First-principles data

Q: What does DFT (PBEsol) give for Ga10AlInP10As2 [P1, no. 1]?
A: The average distance from In to its 4 nearest neighbors is 2.531 Å.